At the r2SCAN+rVV10 level, KNpH2F8 in P-1 shows a site moments (Np) of 1.75 μB.
According to r2SCAN+rVV10, Rb2PtBrCl3 in Amm2 has a gap slope with pressure of -60.6 meV/GPa, a calculated gap slope with log volume of 0.91 eV, a calculated least direct gap slope with log volume of 0.91 eV and a hydrostatic bulk modulus of 15.1 GPa.
At the MACE-MPA-0 (machine-learned potential) level, ZnCd4SSe4 in Imm2 (+3% shear strain between [100] and [010]) shows a lowest optical phonon at the zone centre (negative if imaginary) of 32.70 cm⁻¹.
According to r²SCAN, BaPd(NO2)4·H2O in P21/c has a calculated least direct gap of 2.39 eV.
According to the study of a defect (r2SCAN, against HSE06's band edges), interstitial Co in InGa2AlO6 in C2/c has a defect's formation energy in mid-gap, under the growth that favours it of 1.33 eV and an interstitial's formation energy in mid-gap, from its element of 1.33 eV.
According to r2SCAN+rVV10, BaMgP in P4/nmm has a cohesive energy of 3.45 eV/atom and a density of 3.46 g/cm³.
At the r²SCAN level, CaZrPt2As2 in P63/mmc (remark: metallic, and in good metals electrons carry most of the heat) shows a bulk over shear modulus of 3.08, a longitudinal sound speed of 4.07 km/s, a transverse sound speed of 1.94 km/s, a mean sound speed of 2.18 km/s, a Debye temperature of 240 K and a minimum lattice thermal conductivity of 0.60 W/(m K).
According to r2SCAN shifted to the HSE06 gap, Li5GaGe2O8 in P21 has an onset of direct absorption at 1 per μm of 5.19 eV, a calculated onset above band gap of 0.15 eV, an onset of direct absorption at 10 per μm of 6.11 eV, a direct absorption at 589 nm of 0.00 per μm and an efficiency of an ideal solar cell 0.5 μm thick by direct absorption of 0.0 %.
According to r2SCAN+rVV10, C4H11NO2S in Pmn21 has an electron density of states mass of 1.2 m_e, an effective density of conduction states at 300 K of 3.3e+19 per cm³, a distance to the next conduction band of 0.74 eV, a hole mass of 1.7 m_e, a hole density of states mass of 2.0 m_e and an effective density of valence states at 300 K of 7.1e+19 per cm³.
At the r²SCAN level, YSc2Rh3 in P4/mmm shows a mean Bader basin volume (Y) of 14.2 Å³, a mean Bader basin volume (Sc) of 10.2 Å³ and a mean Bader basin volume (Rh) of 23.7 Å³.
According to r²SCAN, LaPtGe3 in P2/m has a states at the Fermi level of 0.29 per eV per atom.
According to PET-MAD-S 1.6 (machine-learned potential), CdBe4S3Te2 in Imm2 (+3.38% shear strain between [001] and [100]) has an energy relative to the unstrained cell of 3.423 meV/atom and a shear stress of 1.632 GPa.